First-principles data

Boltzmann equation in r²SCAN gives NbCsO₃ [P2₁/c] (temperature: 300) a r²SCAN-calculated mean κph at room temperature of 0.87 W/mK, a lattice thermal conductivity along the least conductive direction at room temperature (BTE, r2SCAN) of 0.56 W/mK, a κL anisotropy (max/min) at room temperature from the r²SCAN phonon BTE of 2.63, an average phonon broadening relative to mode frequency at room temperature from the BTE with the r2SCAN functional of 3.20 % and a proportion of κL due to wave-like phonon tunnelling at room temperature (Boltzmann equation, r2SCAN) of 28.00 %.